Computed values

1. BaMn(SO4)2 in P321, No. 150: r²SCAN+U unit cell volume 172.8 Å³, number of formula units Z 1
2. TiNb4 in R-3m, No. 166: BLYP conventional cell volume (hexagonal axes) 279.4 Å³, number of formula units Z 3, volume per atom 18.62 Å³
3. In3GaTe2S2 in F222, No. 22: MACE-MPA-0 (machine-learned potential) volume of the unit cell 947.8 Å³, number of atoms in the cell 32, volume per atom 29.62 Å³
4. SrCaTi2O6 in Pmn21: r2SCAN volume of the conventional unit cell 232.5 Å³, number of formula units Z 2
5. VCo3Si4 in R3: GFN1-xTB (tight binding) cell volume (hexagonal axes, Z = 3) 286.1 Å³
6. ZnN4H8Cl2 in C2/m, No. 12: r²SCAN+rVV10 unit cell volume (Z = 2) 275.1 Å³, volume per atom 9.170 Å³
7. SrMgZnGe2 in I-4m2: r²SCAN+SOC conventional cell volume 216.8 Å³, number of atoms in the cell 10, volume per atom 21.68 Å³
8. Sr2BeN2 in I4/mmm, No. 139: r2SCAN unit cell volume 172.3 Å³, number of atoms in the cell 10